DFT results

compound & space group & case & method & longest center-to-vertex distance in the Au coordination polyhedron [Å] & lattice strain perpendicular to the (010) planes [%] \\
\hline
VAu₂ & Cmcm, No. 63 & +1.2% biaxial strain parallel to (010) & PBEsol & 2.874 & -0.769 \\